First-principles data

2H-MoS2 (space group P63/mmc), F on S's site next to interstitial H
functional: DFT-HSE06
transition level above valence band (+2/0): 0.13 eV
transition level below conduction band (+2/0): 1.30 eV
transition level above valence band (0/-1): 1.08 eV
transition level below conduction band (0/-1): 0.36 eV

Cu₂CdGeTe₂Se₂ (space group Fmm2, #42), point defect Al_Ge
functional: r2SCAN+rVV10 with HSE06 band edges
transition level above valence band (0/-1): 0.03 eV
transition level below conduction band (0/-1): 0.58 eV

Y₃GaS₆ (space group Cmc2₁, #36), point defect V_S, at (0.16, 0.03, 0.29) on the 8b Wyckoff position
functional: r2SCAN with HSE06 band edges
remark: further charges may be stable
transition level above valence band (+2/+1): 2.45 eV
transition level below conduction band (+2/+1): 0.65 eV
transition level above valence band (+1/0): 2.81 eV
transition level below conduction band (+1/0): 0.29 eV

cesium nitrite (space group P3₁21, #152), point defect F_O
functional: DFT-HSE06
transition level above valence band (+1/0): 0.78 eV
transition level below conduction band (+1/0): 3.52 eV

ordered Ga₁.₇₅Al₀.₂₅O₃ (space group P1̄, #2), point defect Pm_Ga, Wyckoff 2i, at 0.28 0.04 0.04 in direct coordinates
functional: r2SCAN with HSE06 band edges
remark: 4f levels left out
transition level above valence band (+1/0): 0.83 eV
transition level below conduction band (+1/0): 3.55 eV

BiMg₂O₂(PO₄) (space group Pnma, #62), point defect Bi_Mg, Wyck. 4c, x/a = 0.41, y/b = 0.25, z/c = 0.8
functional: r2SCAN with HSE06 band edges
remark: further charges may be stable
transition level above valence band (+1/-1): 4.14 eV
transition level below conduction band (+1/-1): 0.94 eV

Hg₄BeSe₅ (space group I4̄, #82), point defect V_Be
functional: DFT-HSE06
remark: further charges may be stable
transition level above valence band (+2/0): 0.26 eV
transition level below conduction band (+2/0): 0.36 eV
transition level above valence band (0/-2): 0.48 eV
transition level below conduction band (0/-2): 0.14 eV

ordered Ga₀.₂Al₀.₈Sb (space group Imm2, #44), point defect V_Al, 4d position, fractional coordinates 0, 0.4, 0.0
functional: DFT-HSE06
remark: further charges may be stable
transition level above valence band (+1/-1): 0.41 eV
transition level below conduction band (+1/-1): 1.19 eV

Ag₂CdSiSe₂S₂ (space group C2, #5), point defect V_Ag
functional: DFT-HSE06
transition level above valence band (0/-1): 0.15 eV
transition level below conduction band (0/-1): 1.57 eV

ordered BeTe₀.₅Se₀.₅ (space group I4̄2d, #122), point defect Seᵢ
functional: r2SCAN with HSE06 band edges
transition level above valence band (+2/0): 0.21 eV
transition level below conduction band (+2/0): 2.75 eV
transition level above valence band (0/-2): 2.82 eV
transition level below conduction band (0/-2): 0.13 eV

IrPS (space group P2₁3, #198), point defect V_S
functional: DFT-HSE06
transition level above valence band (-1/-2): 2.56 eV
transition level below conduction band (-1/-2): 0.15 eV

alpha-aluminum oxide (space group R3̄c, #167), V_Al-N_O complex
functional: DFT-HSE06
remark: N_O–v_Al(-4) may not be converged; N_O–v_Al can rearrange into a lower defect
transition level above valence band (-3/-4): 4.34 eV
transition level below conduction band (-3/-4): 3.77 eV

Na₈GeAs₄ (space group Fd3̄m, #227), point defect O_As
functional: r2SCAN with HSE06 band edges
transition level above valence band (+1/0): 0.69 eV
transition level below conduction band (+1/0): 0.02 eV

AgCu₂NbSe₄ (space group P4̄2m, #111), point defect V_Nb
functional: DD-RSH-CAM
remark: further charges may be stable
transition level above valence band (-2/-3): 2.22 eV
transition level below conduction band (-2/-3): 0.25 eV

orthorhombic lanthanum indate, point defect Mg_La
functional: r2SCAN with HSE06 band edges
transition level above valence band (0/-1): 0.77 eV
transition level below conduction band (0/-1): 3.54 eV

AgCu₃O₂ (space group R3̄m, #166), point defect Cl_O
functional: DFT-HSE06
remark: further charges may be stable
transition level above valence band (+1/0): 1.10 eV
transition level below conduction band (+1/0): 0.85 eV